r2SCAN+rVV10 gives CaHCl3 (P21/c) a distance to the convex hull of 37 meV per atom, a cohesive energy (E_coh) of 3.60 eV/atom and a density ρ of 2.33 g/cm3. r²SCAN gives Ti8CN2 (C2/m, no. 12) a lightness (L*) of 77, a CIE 1976 a* coordinate of -1, a CIELAB yellow-blue coordinate b* of 2 and a metric chroma C*ab of 3.